Simulation summary

BIN2Sr2 (#187) | r2SCAN+rVV10, averaged at 300 K | average hole effective mass: 6.34 m₀
B2C2La (#127) | r2SCAN+rVV10 | E_f: -0.5 eV/atom